When NaLiTe (space group P-62m) is calculated with N12, the unit cell volume is 216.8 Å³, the number of atoms in the cell is 9 and the volume per atom is 24.08 Å³.
We ran SevenNet-l3i5 (machine-learned potential) on KAg2PO3S (space group Cm) and found that its unit cell volume is 273.6 Å³ and its number of formula units Z is 2.
We ran r²SCAN on Ag2BC2 (space group I4/mmm) and found that its unit cell volume is 127.2 Å³ and its number of atoms in the cell is 10.
When antifluorite magnesium plumbide is calculated with r2SCANh, the unit cell volume (Z = 4) is 315.7 Å³.